DFT results

compound  space group  theory  remark  result
rhombohedral Ti₃P₄  R3̄m  r²SCAN  -  magnetic moment 0.00 μB per formula unit
orthorhombic Sc₄BSe₃  Cmmm  r²SCAN  -  net magnetic moment per formula unit 0.00 μB
monoclinic FeC₂N₂SeS  Cm  PBEsol+SOC  not the ground state  net moment 3.99 μB/formula unit
rhombohedral SnTiO₃  R3m  r²SCAN+rVV10  -  magnetic moment 0.00 μB per formula unit